First-principles data

| formula | symmetry | theory | remark | result |
|---|---|---|---|---|
| HfTaSe4 | C2/m | r2SCAN+rVV10 | - | volume of the unit cell (Z = 2) 281.9 Å³; volume per atom 23.49 Å³ |
| CsRbK2BeAs2 | No. 160 | B1WC | - | volume of the unit cell (hexagonal axes, Z = 3) 774.5 Å³ |
| Ni4SnSi3 | No. 35 | MACE-MPA-0 (machine-learned potential) | doubtful: it relaxed to a cell whose proportions differ from the given one's by over 8% | volume of the unit cell 205.3 Å³; number of formula units Z 2; volume per atom 12.83 Å³ |
| Pb2MgGeS4 | No. 25 | rSCAN | - | volume of the unit cell (8 atoms) 181.8 Å³ |
| Nb2Ru3Co | No. 166 | DFT (PBEsol) | - | volume of the unit cell (hexagonal axes) 259.8 Å³; number of formula units Z 3; volume per atom 14.43 Å³ |
| YNiInSi2 | No. 119 | MACE-MPA-0 (machine-learned potential) | - | volume of the unit cell 177.5 Å³; number of atoms in the cell 10; volume per atom 17.75 Å³ |
| zirconium silicon sulfide | No. 129 | DFT (r2SCAN) | - | volume of the unit cell 102.7 Å³; number of formula units Z 2; volume per atom 17.11 Å³ |
| Y3NbN4 | Cmmm | DFT (PBEsol) | - | volume of the unit cell (Z = 2) 207.9 Å³ |